Simulation summary

compound; space group; system; theory; remark; result
K2Re3C2N2Se5; P21/c; -; r2SCAN; -; "E_above_hull 4 meV per atom; cohesive energy (E_coh) 4.98 eV per atom; calculated density 5.36 g cm⁻³; formation enthalpy with spin-orbit coupling -0.547 eV per atom"
Ba₃AlP₃; No. 64; -; r2SCAN+rVV10; -; E(VB) − E(VB−1) 0.00 eV
Ca₂Ni₇ (10-11); No. 166; Ca-terminated, with Ni, Ca and Ni beneath; r2SCAN; -; E_vac − EF 2.95 eV
Mg4ZrN4; P-1; Zr vacancy, in the growth that favours it most; r2SCAN with HSE06 band edges; further charges may be stable; "defect formation energy at the valence band maximum (q = +4) 0.85 eV; defect formation energy at the valence band maximum (q = +3) 1.61 eV; defect formation energy at the valence band maximum (q = +2) 2.27 eV; defect formation energy at the valence band maximum (q = +1) 3.61 eV; defect formation energy at the valence band maximum (q = 0) 5.69 eV; defect formation energy at the valence band maximum (q = -1) 7.60 eV"
CuPtSn₈; No. 21; -; PET-MAD-S 1.6 (machine-learned potential); -; bulk modulus 55 GPa
Cs2MnFe(CN)6; Fm-3m; -; HSE06; -; "ε_inf 2.84; refr. index 1.69; optical birefringence 0.000; sub-bandgap reflectance 0.065; optical polarizability 26.2 Å³ per formula unit"
Li2Tl2USe4; C2/m; -; r2SCAN+rVV10; -; "mean atoms-in-molecules (AIM) basin volume for Li 3.7 Å3; mean atoms-in-molecules (AIM) basin volume for Tl 30.3 Å3; mean atoms-in-molecules (AIM) basin volume for U 21.0 Å3; mean atoms-in-molecules (AIM) basin volume for Se 35.7 Å3"
Na₂Ni(SeO₄)₂·2H₂O; No. 2; -; r2SCAN+U; -; atomic volume 10.6 Å^3/atom
YNiRu₂B; No. 123; -; r2SCAN; -; "reflectivity (450 nm) 50 %; reflectivity (550 nm) 53 %; reflectivity (633 nm) 52 %; reflectivity (650 nm) 52 %"
CrNi₆As; No. 123; with the lattice vectors of CrNi₆Sb; MVS; doubtful: the cells may be in different spin or electronic states, so their differences needn't come from the stated change; net spin moment 0.82 μB/atom
MnPd6Sn; P4/mmm; -; r2SCAN; -; "ε2 at 3 eV excluding the intraband (Drude) term 13; ε2 at 5 eV excluding the intraband (Drude) term 6.4"
BiP₃O₉; No. 14; n-type carriers; HSE06 + spin-orbit coupling; -; "maximum power factor per unit relaxation time (PF/τ) at 300 K 9.0 ×10¹⁰ W/(m K² s); maximum power factor per unit relaxation time (PF/τ) at 600 K 17 ×10¹⁰ W/(m K² s); maximum power factor per unit relaxation time (PF/τ) at 900 K 20 ×10¹⁰ W/(m K² s)"